Computed values

CsKAgBr4 (space group Cmcm) / r²SCAN+rVV10 / distance to the convex hull 61 meV/atom / cohesive energy Ec 2.83 eV/atom / N(EF) 0.40 per eV per atom / bare electronic specific heat coefficient γ 6.65 mJ/(mol K²) / density ρ 4.13 g cm⁻³
AlB2-type CrB2 / r²SCAN / specific heat capacity at 300 K 0.652 J g⁻¹ K⁻¹ / Cel 0.6 J/(mol K)
VWTiRu (space group F-43m) / GGA-PBEsol / lowest zone-centre optic mode frequency (negative when imaginary) 197.8 cm⁻¹ / average linear CTE at 300 K 6.666 ppm/K / macroscopic Grüneisen parameter at 300 K 1.803 / CP(T = 300 K) 94.08 J/(mol K) / standard entropy at 298.15 K 112.60 J/(mol K)
Ba2NiAuN (space group P4/mmm) / r²SCAN / distance to the convex hull 32 meV/atom / cohesive energy Ec 4.02 eV/atom / N(EF) 0.44 per eV per atom / bare electronic specific heat coefficient γ 5.25 mJ/(mol K²) / density ρ 7.64 g cm⁻³ / DFT+SOC formation energy -0.628 eV/atom
MgRhAg (space group P3m1) / r²SCAN / distance to the convex hull 111 meV/atom / cohesive energy Ec 3.54 eV/atom / N(EF) 0.44 per eV per atom / bare electronic specific heat coefficient γ 3.09 mJ/(mol K²) / density ρ 8.29 g cm⁻³
Rb2HgP (space group R-3m) / r²SCAN+rVV10, harmonic, at constant volume / harmonic heat capacity at 298 K by r2SCAN 97.2 J/(mol K)
Mg2InPN4 (space group Pmn2_1) / r²SCAN, harmonic / first phonon band gap edge ratio from r2SCAN (upper/lower, 1 when there is no gap) 1.12 / vibrational zero-point energy at the r²SCAN level 87.1 meV/atom / r2SCAN phonon entropy Sph(298 K) 113.6 J/(mol K)
NbNi5 (space group F-43m), 6 GPa / PBEsol+DMFT / Sommerfeld parameter γ 15.822 mJ/(mol K²)
PdAuZn6 (space group C2/m) / r²SCAN / distance to the convex hull 61 meV/atom / cohesive energy Ec 2.26 eV/atom / N(EF) 0.23 per eV per atom / bare electronic specific heat coefficient γ 4.24 mJ/(mol K²) / density ρ 9.86 g cm⁻³ / DFT+SOC formation energy -0.220 eV/atom
MoSn3S5Se3 (space group Cm) / PBEsol+DMFT / Sommerfeld parameter γ 28.34 mJ/(mol K²)
NiMn5N5 (space group P4/mmm) / r²SCAN, harmonic / first phonon band gap edge ratio from r2SCAN (upper/lower, 1 when there is no gap) 1.03 / vibrational zero-point energy at the r²SCAN level 59.3 meV/atom / r2SCAN phonon entropy Sph(298 K) 217 J/(mol K) / harmonic vibrational heat capacity per unit volume at 298 K calculated with r2SCAN 3.54 MJ/(m³·K)
SnNbF6 (space group Cmce) / PET-MAD, harmonic, on a structure that the potential relaxed and DFT didn't / upper-to-lower edge frequency ratio of the lowest phonon band gap (machine-learning potential, 1 if no gap) 1 / ZPE (MLIP) 49.5 meV/atom / vibrational entropy at 298 K from a machine-learning potential 201.6 J/(mol K)